| compound | symmetry | method | refractive index at 193 nm | extinction coefficient at 193 nm | long-wavelength refractive index (mean over directions) |
|---|---|---|---|---|---|
| KP₃O₈ | #12 | DFT-PBEsol | 1.964 | 0.132 | 1.631 |